Computed values

- intermetallic NaInSn2 (P212121), temperature: 300, bands: hse06, carriers: electrons, doping: 19: AMSET without the carriers' screening of phonons (r2SCAN's bands fitted to HSE06's, with spin-orbit coupling) electron mobility at 300 K (AMSET) 2039 cm²/Vs, electron drift mobility along the second-best axis at T = 300 K from AMSET 2158 cm²/Vs, fraction of electron scattering due to polar phonons in the pure crystal at 300 K 94 %, electron POP scattering rate at 300 K (undoped crystal) 8.2 per ps, AMSET-calculated mobility at 300 K for an electron concentration of 10¹⁹ cm⁻³ 1179 cm²/Vs, AMSET n-type conductivity at 300 K for n = 10¹⁹ cm⁻³ 1889 S/cm
- marcasite-type RuTe2 (Pnnm), temperature: 300, bands: hse06, carriers: electrons, doping: 19: AMSET without the carriers' screening of phonons (r2SCAN's bands fitted to HSE06's, with spin-orbit coupling) electron mobility at 300 K (AMSET) 111 cm²/Vs, electron drift mobility along the second-best axis at T = 300 K from AMSET 118 cm²/Vs, fraction of electron scattering due to polar phonons in the pure crystal at 300 K 95 %, electron POP scattering rate at 300 K (undoped crystal) 19.1 per ps, AMSET-calculated mobility at 300 K for an electron concentration of 10¹⁹ cm⁻³ 68 cm²/Vs, AMSET n-type conductivity at 300 K for n = 10¹⁹ cm⁻³ 109 S/cm